formula & space group & method & remark & result \\
\hline
hexagonal YCo$_3$Ni$_2$ & P6/mmm & r²SCAN & - & unit cell volume (6 atoms) 81.84 Å³ \\
Mg3Co3(AsO4)4 & P-1 & r2SCAN+U & - & unit cell volume (52 atoms) 580.3 Å³; volume per atom 11.16 Å³ \\
monoclinic TiV$_3$O$_8$ & P2/m & PET-OMat-S (machine-learned potential) & - & unit cell volume (12 atoms) 124.8 Å³; volume per atom 10.40 Å³ \\
tetragonal AgAl$_3$ & P4/nmm & PET-MAD-S 1.6 (machine-learned potential) & - & unit cell volume (8 atoms) 129.4 Å³ \\
monoclinic Ba$_2$Al$_4$AsP$_3$ & P2$_1$ & PBE & - & unit cell volume (20 atoms) 502.5 Å³; volume per atom 25.12 Å³ \\
FeV2O4 & Fd-3m & PBE+D3 & D3 may have made this false & unit cell volume 581.3 Å³; number of atoms in the cell 56; volume per atom 10.38 Å³ \\
CsCl-type RhAl & - & revPBE & - & unit cell volume 27.46 Å³; number of atoms in the cell 2; volume per atom 13.73 Å³ \\
Ti4ON3 & Pm-3m & PBE & - & unit cell volume (Z = 1) 77.04 Å³ \\
rhombohedral Sb$_2$Se$_3$ & R$\bar{3}$m & SevenNet-0+D3(BJ) (machine-learned potential) & - & unit cell volume (hexagonal axes) 395.0 Å³; number of atoms in the cell 15; volume per atom 26.33 Å³ \\
trigonal InSb$_2$Se$_6$ & P$\bar{3}$1m & r2SCAN+rVV10 & - & unit cell volume 236.1 Å³; number of atoms in the cell 9 \\
tetragonal TiCo & P4/nmm & PET-OMat-S (machine-learned potential) & - & unit cell volume 53.65 Å³; number of atoms in the cell 4; volume per atom 13.41 Å³ \\
cubic Mg$_3$Zn$_5$Ge$_4$ & P$\bar{4}$3m & r2SCAN+D3(BJ)-ATM & - & unit cell volume 222.9 Å³; number of atoms in the cell 12 \\
triclinic TbCuW$_2$O$_8$ & P$\bar{1}$ & r²SCAN & - & unit cell volume 296.4 Å³; number of formula units Z 2 \\
tetragonal AlGa$_2$N$_2$P & I$\bar{4}$m2 & r²SCAN & - & unit cell volume 162.4 Å³; number of atoms in the cell 12; volume per atom 13.53 Å³ \\
hexagonal VW$_2$N$_3$ & P$\bar{6}$m2 & LDA & - & unit cell volume 56.28 Å³; number of formula units Z 1 \\
hexagonal NbP & P$\bar{6}$m2 & MACE-MPA-0 (machine-learned potential) & - & unit cell volume 30.99 Å³; number of atoms in the cell 2 \\
rhombohedral In$_2$Al$_2$P$_3$As & R3m & PBEsol & - & unit cell volume (hexagonal axes, 24 atoms) 562.7 Å³ \\
rhombohedral Li$_2$TaVO$_6$ & R$\bar{3}$ & revTPSS & - & unit cell volume (hexagonal axes, 30 atoms) 300.3 Å³ \\
Mg4Cd4Zn7GeSe16 & I-4 & r²SCAN & - & unit cell volume (64 atoms) 1636 Å³ \\
tetragonal Ca$_2$ZnSbN & P4/mmm & r²SCAN & - & unit cell volume (Z = 1) 100.2 Å³; volume per atom 20.04 Å³ \\
Hg5ZnSe2Te4 & P3m1 & PBEsol+U & - & unit cell volume 377.8 Å³; number of atoms in the cell 12 \\
trigonal ScAl$_2$N$_3$ & P3m1 & SCAN & - & unit cell volume 70.17 Å³; number of formula units Z 1; volume per atom 11.69 Å³ \\
tetragonal CuAgHgGeS$_4$ & I$\bar{4}$ & r²SCAN & - & unit cell volume (16 atoms) 342.7 Å³ \\
orthorhombic Sr$_2$ScGaO$_5$ & Cmc2$_1$ & r²SCAN & - & unit cell volume 490.3 Å³; number of atoms in the cell 36 \\
HfZrO4 & I-4m2 & rev-vdW-DF2 & - & unit cell volume 170.6 Å³; number of atoms in the cell 12 \\
triclinic C$_6$H$_{28}$N$_6$S$_6$Si$_2$ & P$\bar{1}$ & MACE-MPA-0 (machine-learned potential) & - & unit cell volume (96 atoms) 1085 Å³ \\
Ru5NiPt2 & C2/m & MACE-MPA-0 (machine-learned potential) & - & unit cell volume (Z = 2) 223.9 Å³ \\
xenotime-type GdAsO$_4$ & - & HSE06 & - & unit cell volume (24 atoms) 326.4 Å³; volume per atom 13.60 Å³ \\
SnCd3Se4 & Fmmm & r²SCAN & - & unit cell volume 767.3 Å³; number of formula units Z 4 \\
In5P4Sb & R3m & r2SCAN+rVV10 & - & unit cell volume (hexagonal axes) 815.6 Å³; number of atoms in the cell 30; volume per atom 27.19 Å³ \\
AgTa3O8 & Ibam & r²SCAN & - & unit cell volume (Z = 4) 532.8 Å³ \\
hexagonal Zr$_3$Ir$_2$RhGa$_3$ & P$\bar{6}$2m & OFR2 & - & unit cell volume 151.3 Å³; number of atoms in the cell 9 \\